Calculated properties

MEAM (force field) predicts that hexagonal Pd₃Cu [P6₃/mmc, #194] has a unit cell volume of 110.3 Å³ and a number of formula units Z of 2.
r²SCAN predicts that cubic Hg₂S [Pn3̄m, #224] has a volume of the conventional unit cell (Z = 2) of 222.8 Å³.
r²SCAN predicts that tetragonal Zn₂SnSiSb₄ [I4̄, #82] has a unit-cell volume of 471.5 Å³ and a number of formula units Z of 2.
r²SCAN predicts that orthorhombic Fe₂NiPt₄In [Fmmm, #69] has a volume of the unit cell of 934.7 Å³, a number of atoms in the cell of 64 and a volume per atom of 14.61 Å³.
SevenNet-0 (machine-learned potential) predicts that orthorhombic HfTi₃Mn₃Ir [Pmmm, #47] has a unit-cell volume (8 atoms) of 114.0 Å³.
GGA-PBEsol predicts that orthorhombic Ba₄SbAsH₂ [Imma, #74] has a cell volume (Z = 4) of 931.2 Å³.
r²SCAN gives monoclinic ScCN [C2/m, #12] a volume of the conventional unit cell (Z = 4) of 140.0 Å³ and a volume per atom of 11.66 Å³.
GGA-PBE predicts that monoclinic Na₅Sb₅P₆H₂ [Cm, #8] has a volume of the conventional unit cell (36 atoms) of 856.9 Å³.